Computed values

1. PS (P-3m1): LDA (remark: doubtful: it relaxed to a cell whose proportions differ from the given one's by over 8%) unit-cell volume 202.0 Å³, number of atoms in the cell 12
2. Sn-Pb compound Sn7Pb (P-43m): PBEsol unit-cell volume (Z = 1) 285.9 Å³
3. chalcopyrite AgAlS2: PBE0 unit-cell volume (16 atoms) 341.9 Å³
4. Nb-Ir compound NbIr2 (I4/mmm): vdW-DF3-opt1 unit-cell volume (Z = 2) 94.00 Å³
5. ScSbSTe2 (Cm): PBE+D3(BJ) unit-cell volume 545.1 Å³, number of formula units Z 4
6. bismuth telluride Bi2Te3 (C2): GFN1-xTB (tight binding) unit-cell volume (10 atoms) 305.4 Å³, volume per atom 30.54 Å³
7. iron cobalt germanide FeCoGe4 (Cmmm): HSE06 (remark: doubtful) unit-cell volume (Z = 2) 201.4 Å³
8. Nb-Ir-Cu compound Nb2IrCu (Pmm2): PBEsol unit-cell volume 60.53 Å³, number of formula units Z 1
9. CdAl4AsP3S (Pm): PET-OMAD-S (machine-learned potential) unit-cell volume (20 atoms) 432.1 Å³
10. Tl3HSe2O8 (C2/m): r2SCAN unit-cell volume 471.0 Å³, number of atoms in the cell 28
11. Mg-Pd-Sn compound Mg6Pd3Sn (P-3m1): r2SCAN unit-cell volume (10 atoms) 199.8 Å³
12. Ta6Te3S (Amm2): rVV10 unit-cell volume 448.6 Å³, number of atoms in the cell 20
13. magnesium zirconium nitride MgZr4N5 (Immm): HSE06 unit-cell volume (Z = 2) 232.3 Å³, volume per atom 11.62 Å³
14. ZrSi2N4 (Cc): SevenNet-l3i5+D3(BJ) (machine-learned potential) unit-cell volume (28 atoms) 302.8 Å³
15. SnSi2 (C2/m): GFN1-xTB (tight binding) unit-cell volume (Z = 4) 298.3 Å³, volume per atom 24.86 Å³
16. thallium lead lanthanum bromide TlPbLaBr6 (P-31c): r2SCAN+rVV10 unit-cell volume (18 atoms) 695.3 Å³